First-principles data

NaSi2O4(OH) (P1) | r2SCAN meta-GGA | net magnetic moment: 0.00 μB/formula unit
ScTc2As (Cmcm) | r2SCAN meta-GGA | total spin moment: 0.00 μB per formula unit
K2Ni3F8 (C2/m) | r2SCAN+U (remark: the magnetic order is undecided) | magnetic moment: 6.00 μB/formula unit
V5N6 (P63/mcm) | r2SCAN meta-GGA (remark: the magnetic order is undecided) | magnetic moment per formula unit: 0.97 μB